{"compound": "ZnFeAlO4", "space_group": "Imma", "method": "HSE06", "high-frequency dielectric constant": 3.94, "refractive index n": 1.99, "optical anisotropy Δn": 0.096, "sub-bandgap reflectance": 0.109, "electronic contribution to the polarizability [Å³ per formula unit]": 8.35}
{"compound": "Ca5Si2N6", "space_group": "C2/c", "method": "HSE06", "high-frequency dielectric constant": 4.53, "refractive index n": 2.13, "optical anisotropy Δn": 0.037, "sub-bandgap reflectance": 0.130, "electronic contribution to the polarizability [Å³ per formula unit]": 23.8}
{"compound": "SrCa4P8", "space_group": "C2/m", "method": "HSE06", "high-frequency dielectric constant": 7.78, "refractive index n": 2.79, "optical anisotropy Δn": 0.067, "sub-bandgap reflectance": 0.223, "electronic contribution to the polarizability [Å³ per formula unit]": 49.8}
{"compound": "garnet-type Co3Al2Si3O12", "method": "HSE06", "high-frequency dielectric constant": 3.39, "refractive index n": 1.84, "optical anisotropy Δn": 0.000, "sub-bandgap reflectance": 0.088, "electronic contribution to the polarizability [Å³ per formula unit]": 19.9}
{"compound": "Pb2O3", "space_group": "R-3", "method": "r²SCAN", "high-frequency dielectric constant": 5.37, "ε_0 − ε_∞": 7.39, "refractive index n": 2.32, "optical anisotropy Δn": 0.172, "sub-bandgap reflectance": 0.158, "electronic contribution to the polarizability [Å³ per formula unit]": 12.6}
{"compound": "RbCr5S8", "space_group": "C2/m", "method": "HSE06", "high-frequency dielectric constant": 7.63, "refractive index n": 2.76, "optical anisotropy Δn": 0.331, "sub-bandgap reflectance": 0.219, "electronic contribution to the polarizability [Å³ per formula unit]": 43.6}
{"compound": "Cs2CoI4", "space_group": "Pnma", "method": "HSE06", "high-frequency dielectric constant": 3.31, "refractive index n": 1.82, "optical anisotropy Δn": 0.028, "sub-bandgap reflectance": 0.085, "electronic contribution to the polarizability [Å³ per formula unit]": 32.7}
{"compound": "AgPtPS2", "space_group": "Cmc21", "method": "r²SCAN", "high-frequency dielectric constant": 14.0, "ε_0 − ε_∞": 2.99, "refractive index n": 3.74, "optical anisotropy Δn": 0.275, "sub-bandgap reflectance": 0.334, "electronic contribution to the polarizability [Å³ per formula unit]": 17.8}
{"compound": "TbMoO4F", "space_group": "P21/c", "method": "r²SCAN", "high-frequency dielectric constant": 3.49, "ε_0 − ε_∞": 6.34, "refractive index n": 1.87, "optical anisotropy Δn": 0.048, "sub-bandgap reflectance": 0.092, "electronic contribution to the polarizability [Å³ per formula unit]": 10.7}
{"compound": "CuAlTeS", "space_group": "Cc", "method": "HSE06", "high-frequency dielectric constant": 6.83, "refractive index n": 2.61, "optical anisotropy Δn": 0.019, "sub-bandgap reflectance": 0.199, "electronic contribution to the polarizability [Å³ per formula unit]": 14.2}
{"compound": "NaNbO2F2", "space_group": "P21/c", "method": "HSE06", "high-frequency dielectric constant": 3.05, "refractive index n": 1.75, "optical anisotropy Δn": 0.259, "sub-bandgap reflectance": 0.074, "electronic contribution to the polarizability [Å³ per formula unit]": 7.72}
{"compound": "SrCuP2O7", "space_group": "P21/c", "method": "r2SCAN and HSE06", "high-frequency dielectric constant": 2.81, "ε_0 − ε_∞": 4.43, "refractive index n": 1.68, "optical anisotropy Δn": 0.061, "sub-bandgap reflectance": 0.064, "electronic contribution to the polarizability [Å³ per formula unit]": 12.3}
{"compound": "Ca2MgGe2O7", "space_group": "P-421m", "method": "r²SCAN", "remark": "has imaginary modes", "high-frequency dielectric constant": 2.97, "refractive index n": 1.72, "optical anisotropy Δn": 0.028, "sub-bandgap reflectance": 0.071, "electronic contribution to the polarizability [Å³ per formula unit]": 15.5, "maximum polar-mode LO frequency ω_LO [1/cm]": 874}
{"compound": "NaErCl4", "space_group": "P2/c", "method": "r2SCAN and r2SCAN+rVV10", "high-frequency dielectric constant": 2.77, "ε_0 − ε_∞": 3.50, "refractive index n": 1.66, "optical anisotropy Δn": 0.051, "sub-bandgap reflectance": 0.062, "electronic contribution to the polarizability [Å³ per formula unit]": 13.9}
{"compound": "pyrochlore La2Hf2O7", "method": "LDA", "high-frequency dielectric constant": 4.72, "lowest Γ-point optical vibrational wavenumber [1/cm]": 61, "maximum phonon frequency ω_max at Γ (with NAC) [1/cm]": 764}
{"compound": "Mg2GaSbO6", "space_group": "R3", "method": "HSE06", "high-frequency dielectric constant": 3.54, "refractive index n": 1.88, "optical anisotropy Δn": 0.001, "sub-bandgap reflectance": 0.094, "electronic contribution to the polarizability [Å³ per formula unit]": 11.4}
{"compound": "Ba8Bi4OF2", "space_group": "I4/mmm", "method": "r2SCAN and r2SCAN+rVV10", "remark": "has imaginary modes", "high-frequency dielectric constant": 8.28, "refractive index n": 2.88, "optical anisotropy Δn": 0.169, "sub-bandgap reflectance": 0.234, "electronic contribution to the polarizability [Å³ per formula unit]": 88.6, "maximum polar-mode LO frequency ω_LO [1/cm]": 281}
{"compound": "CaAl2GeO6", "space_group": "C2/c", "method": "HSE06", "high-frequency dielectric constant": 2.79, "refractive index n": 1.67, "optical anisotropy Δn": 0.048, "sub-bandgap reflectance": 0.063, "electronic contribution to the polarizability [Å³ per formula unit]": 10.9}
{"compound": "Ba3SrCa2Te6", "space_group": "C2/m", "method": "HSE06", "high-frequency dielectric constant": 5.52, "refractive index n": 2.35, "optical anisotropy Δn": 0.014, "sub-bandgap reflectance": 0.162, "electronic contribution to the polarizability [Å³ per formula unit]": 65.8}
{"compound": "cubic RbPbCl3", "method": "r2SCAN and r2SCAN+rVV10", "remark": "has imaginary modes", "high-frequency dielectric constant": 3.52, "refractive index n": 1.88, "optical anisotropy Δn": 0.000, "sub-bandgap reflectance": 0.093, "electronic contribution to the polarizability [Å³ per formula unit]": 19.3, "maximum polar-mode LO frequency ω_LO [1/cm]": 248}
{"compound": "LaOSe", "space_group": "Cmce", "method": "r²SCAN", "high-frequency dielectric constant": 6.62, "ε_0 − ε_∞": 10.7, "refractive index n": 2.57, "optical anisotropy Δn": 0.509, "sub-bandgap reflectance": 0.194, "electronic contribution to the polarizability [Å³ per formula unit]": 9.81}
{"compound": "NdNbO4", "space_group": "C2/c", "method": "HSE06", "high-frequency dielectric constant": 4.18, "refractive index n": 2.04, "optical anisotropy Δn": 0.091, "sub-bandgap reflectance": 0.118, "electronic contribution to the polarizability [Å³ per formula unit]": 9.88}
{"compound": "HgCr2O4", "space_group": "Fd-3m", "method": "HSE06", "high-frequency dielectric constant": 5.10, "refractive index n": 2.26, "optical anisotropy Δn": 0.000, "sub-bandgap reflectance": 0.149, "electronic contribution to the polarizability [Å³ per formula unit]": 11.3}
{"compound": "Ba5P2O2", "space_group": "Ima2", "method": "HSE06", "high-frequency dielectric constant": 5.90, "refractive index n": 2.43, "optical anisotropy Δn": 0.093, "sub-bandgap reflectance": 0.174, "electronic contribution to the polarizability [Å³ per formula unit]": 40.9}